## CaPt2Sb2 (space group P21/m)
DFT-r2SCAN results
unscreened plasma frequency: 3.74 eV
root-mean-square Fermi velocity: 5.91 ×10⁵ m/s
product of resistivity and mean free path: 21.9 ×10⁻¹⁶ Ω m²
ωp,min: 2.57 eV
ωp,max: 4.70 eV
resistivity × MFP along the best axis: 14.8 ×10⁻¹⁶ Ω m²

## (01-12) Y2Cs3Br9 surface (space group R-3c, no. 167), outermost layer Br, subsurface Cs
r2SCAN+rVV10 results
surface energy: 0.2 J m⁻²

## MoTaC2 (space group P-6m2, no. 187), m/n superlattice, m = 2, n = 2
DFT-r2SCAN results
cell volume per atom: 11 Å³ per atom

## Mo7Ni (space group P4/mmm, no. 123)
DFT-PBEsol results
calculated Eg: 0.0 eV

## ZnSc2Se4 (space group Fd-3m)
DFT-r2SCAN results
rigidity modulus: 30 GPa
tensile modulus: 78 GPa

## Al2Zn2Ce (space group I4/mmm, no. 139)
DFT-r2SCAN results
closest Zn–Zn contact distance: 2.45 Å
distance between the nearest zinc and aluminum atoms: 2.58 Å
distance between the nearest cerium and zinc atoms: 3.21 Å

## Cu4Pd5W (space group P4/mmm, no. 123)
DFT-r2SCAN results
mean net atomic charge of W from Bader analysis: 0.78 e
mean net atomic charge of Pd from Bader analysis: -0.34 e
mean net atomic charge of Cu from Bader analysis: 0.23 e

## C13H18N2O4S (space group P-1, no. 2)
r2SCAN+rVV10 results
effective hole mass at 2 degrees from the direction perpendicular to the a–c plane: 9.0 m_e
mh at 2° to [100]: 31 m_e

## Na3Tl2US6 (space group C2/m)
DFT-HSE06 results
calculated Eg: 0.0 eV

## Al/B-doped SiO2 glass (10 cation % Al and 6 cation % B)
DFT-r2SCAN results
remark: a learned potential made the glass
εs: 3.98

## TiBa2PoO6 (space group R3, no. 146)
DFT-HSE06 results
calculated Eg: 3.8 eV

## Sn2P2S6 (space group Pc)
BLYP results
remark: it relaxed far from the starting structure
ΔEf: -0.3 eV per atom

## TiLaS3 (space group Pnma, no. 62)
DFT-r2SCAN results
mass per unit volume: 4.62 g/cm³
signed distance to the hull of all other phases (positive above): 15 meV per atom
energy of cohesion: 5.56 eV per atom

## UBeAcN3 (space group P2_1/m, no. 11)
DFT-r2SCAN results
modulus of the U atomic spin moment with SO coupling: 1.21 Bohr magnetons

## C7H12N2O2 (space group P-1, no. 2)
r2SCAN+rVV10 results
rigidity modulus: 8.6 GPa
tensile modulus: 22.0 GPa
Poisson ratio: 0.28
mass per unit volume: 1.42 g/cm³
bulk modulus −V(∂P/∂V): 15.6 GPa
Ranganathan–Ostoja-Starzewski anisotropy index: 2.0

## GaZn3Mg (space group P2_1/m, no. 11)
DFT-r2SCAN results
zinc 3d density of states at the Fermi energy per eV per zinc atom: 0.007
gallium 4s density of states at the Fermi energy per eV per gallium atom: 0.065
gallium 4p density of states at the Fermi energy per eV per gallium atom: 0.37